DFT results

Calculations on Cu10Sn3 (P63/m) with a learned potential, quasi-harmonic to first order, at constant pressure, without any electrons' part, on a structure that the potential relaxed and DFT didn't yield a Cp at 300 K (MLIP) of 324 J/(mol K).
Calculations on amorphous As30Te26S24Se20 with r2SCAN+rVV10 (remark: a learned potential made the glass) yield a vibrational entropy (300 K) of 5.00 k_B per atom and a ZPE of 27.5 meV atom⁻¹.
Calculations on La6BiO12 (R-3) with DFT-r2SCAN yield a heat capacity Cv at 50 K of 87 J/(mol K), a heat capacity Cv at 100 K of 213 J/(mol K), a heat capacity Cv at 200 K of 355 J/(mol K), a heat capacity Cv at 298 K of 410 J/(mol K), a heat capacity Cv at 600 K of 456 J/(mol K) and a heat capacity Cv at 1000 K of 467 J/(mol K).
Calculations on CaBe2Ge2-type SrPt₂As₂ with DFT-r2SCAN yield an energy above hull (E_hull) of 81 meV atom⁻¹, a cohesive energy of 4.62 eV/atom, an electronic DOS g(EF) of 0.61 per eV per atom, a γ_band of 7.20 mJ/(mol K²), a mass density of 10.4 g/cm3 and an energy of formation including the spin-orbit interaction of -0.819 eV/atom.
With DFT-r2SCAN, we obtain for SrCuSn₄ (#11) an energy above hull (E_hull) of 84 meV atom⁻¹, a cohesive energy of 3.35 eV/atom, an electronic DOS g(EF) of 0.43 per eV per atom, a γ_band of 6.06 mJ/(mol K²), a mass density of 6.61 g/cm3 and an energy of formation including the spin-orbit interaction of -0.226 eV/atom.
With DFT-r2SCAN, we obtain for FeBe₄Al (#216) an energy above hull (E_hull) of 0.0 meV atom⁻¹, a cohesive energy of 4.10 eV/atom, an electronic DOS g(EF) of 0.26 per eV per atom, a γ_band of 3.66 mJ/(mol K²) and a mass density of 3.63 g/cm3.
Calculations on Zr₄N₅ (#12) with r2SCAN, harmonic, at constant volume yield a CV(298 K) from r2SCAN harmonic phonons of 172.8 J/(mol K).
Calculations on Cu6Sn5 with Co on 4 of 12 Cu sites and Al on 5 of 10 Sn sites with DFT-r2SCAN (remark: it fails the test of stability) yield a relative volume change upon formation from the pure elements of -3.21 %, a formation enthalpy of -0.0779 eV/atom and a formation energy relative to competing phases of 0.18 eV/atom.
Calculations on WC-type tantalum nitride (TaN) with PET-OMAD-S (machine-learned potential) yield a directionally averaged linear coefficient of thermal expansion (CTE) at 300 K of 5.435 10⁻⁶/K, a heat-capacity-weighted average of the mode Grüneisen parameters at 300 K of 1.705, a heat capacity Cp at 300 K of 38.68 J/(mol K) and a standard entropy at 298.15 K of 37.26 J/(mol K). As measured, TaN (phase not stated) has a linear thermal expansion coefficient of 3.6 10⁻⁶/K (300 to 973 K), a heat capacity of 9.7 cal/(mol K) (293 K) and a standard entropy of 41.8 J/(mol K) (single crystal, 298 K).
With DFT-r2SCAN, we obtain for RuIrZn6 (Pmm2) an energy above hull (E_hull) of 28 meV atom⁻¹, a cohesive energy of 2.98 eV/atom, an electronic DOS g(EF) of 0.28 per eV per atom, a γ_band of 5.36 mJ/(mol K²), a mass density of 10.51 g/cm3 and an energy of formation including the spin-orbit interaction of -0.192 eV/atom.
With DFT-r2SCAN, we obtain for YPd₂Al₂ (#129) an energy above hull (E_hull) of 33 meV atom⁻¹, a cohesive energy of 4.80 eV/atom, an electronic DOS g(EF) of 0.65 per eV per atom, a γ_band of 7.70 mJ/(mol K²) and a mass density of 6.43 g/cm3.
With PBEsol+DMFT, we obtain for VS2 (R-3m) (remark: not the ground state) a coefficient of the T-linear term in the electronic heat capacity of 8.064 mJ/(mol K²).